DFT results

We ran r²SCAN on B<sub>2</sub>C<sub>2</sub>La [P4/mbm] and found that its spectral width of the indefinite-permittivity range is 0.00 eV and its interband ε<sub>2</sub> averaged over 800–2500 nm is 4.0.

We ran r²SCAN on Mg<sub>4</sub>Zr [I4/mmm] and found that its spectral width of the indefinite-permittivity range is 0.00 eV and its interband ε<sub>2</sub> averaged over 800–2500 nm is 45.

We ran r²SCAN on SSn<sub>2</sub>Ti<sub>6</sub> [P-62m] and found that its spectral width of the indefinite-permittivity range is 0.00 eV and its interband ε<sub>2</sub> averaged over 800–2500 nm is 40.

When RhTaTi<sub>3</sub> [C2/m] is calculated with r²SCAN, the spectral width of the indefinite-permittivity range is 0.00 eV and the interband ε<sub>2</sub> averaged over 800–2500 nm is 49.

We ran r²SCAN on Sc<sub>6</sub>SnZn<sub>5</sub> [Cmmm] and found that its spectral width of the indefinite-permittivity range is 0.00 eV and its interband ε<sub>2</sub> averaged over 800–2500 nm is 16.

When IrMnZr<sub>2</sub> [P4/mmm] is calculated with r²SCAN, the spectral width of the indefinite-permittivity range is 0.00 eV and the interband ε<sub>2</sub> averaged over 800–2500 nm is 40.

We ran r²SCAN on RhPdSn [P63/mmc] and found that its spectral width of the indefinite-permittivity range is 0.00 eV and its interband ε<sub>2</sub> averaged over 800–2500 nm is 33.

We ran r²SCAN on Sc2AgAu [P4/mmm] and found that its spectral width of the indefinite-permittivity range is 0.00 eV and its interband ε<sub>2</sub> averaged over 800–2500 nm is 17.

We ran r²SCAN on Ga<sub>2</sub>Ni<sub>9</sub>Sn [P4/mmm] and found that its spectral width of the indefinite-permittivity range is 0.00 eV and its interband ε<sub>2</sub> averaged over 800–2500 nm is 62.

We ran r²SCAN on CaMgPd4Sn2 [R-3m] and found that its spectral width of the indefinite-permittivity range is 0.00 eV and its interband ε<sub>2</sub> averaged over 800–2500 nm is 11.

We ran r²SCAN on Au<sub>2</sub>Ga<sub>5</sub>Mg<sub>5</sub> [C2/m] and found that its spectral width of the indefinite-permittivity range is 0.00 eV and its interband ε<sub>2</sub> averaged over 800–2500 nm is 44.

We ran r²SCAN on ordered Zr<sub>0.5</sub>Ti<sub>0.5</sub>Cu [P4/mmm] and found that its spectral width of the indefinite-permittivity range is 0.00 eV and its interband ε<sub>2</sub> averaged over 800–2500 nm is 41.

We ran r²SCAN on MgAu4Zn2Sn [R-3m] and found that its spectral width of the indefinite-permittivity range is 0.00 eV and its interband ε<sub>2</sub> averaged over 800–2500 nm is 49.

We ran r²SCAN on Ag<sub>3</sub>Al<sub>4</sub>Ga [Pmn2<sub>1</sub>] and found that its spectral width of the indefinite-permittivity range is 0.00 eV and its interband ε<sub>2</sub> averaged over 800–2500 nm is 82.

When CCo<sub>6</sub>NZn<sub>2</sub> [P4/mmm] is calculated with r²SCAN, the spectral width of the indefinite-permittivity range is 0.00 eV and the interband ε<sub>2</sub> averaged over 800–2500 nm is 28.

When Au<sub>4</sub>CuMg<sub>5</sub> [P4/mmm] is calculated with r²SCAN, the spectral width of the indefinite-permittivity range is 0.00 eV and the interband ε<sub>2</sub> averaged over 800–2500 nm is 25.